| compound | space group | theory | VB1–VB2 splitting [eV] |
|---|---|---|---|
| Tl2ZnSe4 | I-4 | r2SCAN+rVV10 | 0.00 |
| CsTlCeBr6 | P-31c | r2SCAN+rVV10 | 0.00 |